Formula; Symmetry; Case; experiment; Theory; Theoretical E_gap [eV]
HfZrMoRh; P4mm; -; -; DFT (LDA); 0.00
Au1 Cu1 In2; P-6m2; -; -; DFT-PBEsol; 0.00
Fe3 Mg3 O8; R-3m; -; -; r²SCAN+U; 0.00
Lu2 O5 Zr1(0 0 1) slab; Cmcm; film thickness 10.7 Å; -; hybrid DFT (HSE06); 4.49
Bi2SiO5; Cmc21; -; -; GW (G0W0 from r²SCAN); 4.50
MAX-phase Ta2GaC; -; -1.2% axial strain in the [1-100] direction; -; hybrid DFT (HSE06); 0.00
Fe2 Mn3 Ni2; Imm2; 10 GPa; -; hybrid DFT (HSE06); 0.00
Nb1 S6 V1 W1; Cm; -; -; r²SCAN+D3(BJ); 0.00
Ac2 N4 Pa1; Pbam; -; -; hybrid DFT (HSE06); 0.10
F8 Na1 Tl3 Zn2; P-3m1; -; -; DFT (r2SCAN); 4.27
Ag4 Ge2 Hg1 S7; Cc; -; -; DFT (r2SCAN); 0.92
Be2TeSe; P-4m2; -; -; hybrid DFT (HSE06); 2.62
BaSi4O9; P-6c2; -; -; hybrid DFT (HSE06); 6.24
As1 In1 O3; Pnma; -; -; DFT (r2SCAN); 2.60
AgCN (silver(I) cyanide); R3m; -; -; r²SCAN+rVV10; 3.05
Cu2 Li2 Sb2 Sr1; R-3m; -; -; hybrid DFT (HSE06); 0.00
Nb1 Ni1 Ru2; P4/mmm; -3.6% biaxial strain parallel to (100), zero out-of-plane strain; -; DFT (LDA); 0.00
C37 Si35; P-4m2; -; -; hybrid DFT (HSE06); 2.21
Al4 Pt2 Ru1; R-3m; -1% axial strain in the [0001] direction; -; hybrid DFT (HSE06); 0.00
orthorhombic barium metatitanate; -; +1.5% [010]/[100] shear strain; unstrained BaTiO3 (P4mm): band gap = 3.1 eV (single crystal); hybrid DFT (HSE06); 3.88
H4 Ni1 Rb2(1 0 0) slab; I4/mmm; film thickness 5.9 Å; -; DFT (r2SCAN); 1.86
Nb1 Ru1 Ta4; P4/mmm; -; -; DFT (r2SCAN); 0.00
Sc2S2Se; Immm; -; -; WC; 1.18
Ca3 Ga2 O6; I4/mmm; +2% axial strain in the [100] direction; -; GW (G0W0 from PBE); 3.11
Ga3 Ir3 Nb1 Ta2; Amm2; -; -; TM; 0.00
Ca1 Sr2; I4/mmm; -; -; HISS; 0.00
Mo2 S2 Se4 W1; Cm; +2.4% axial strain in the [010] direction; -; TASK; 1.01
Cu1 Pt1 S3 Sb1; P2_12_12_1; -; -; hybrid DFT (HSE06); 1.28
In2Se5; Cc; -; -; hybrid DFT (HSE06); 1.89
Ba2 Hf1 Se5 Zn1; Cmc2_1; -; -; r²SCAN+rVV10; 0.98
S1 Sb2 Te2; R-3m; -; -; hybrid DFT (HSE06); 0.46
Ba4 Ca1 Hf3 O12; Im-3m; -; -; hybrid DFT (HSE06); 0.00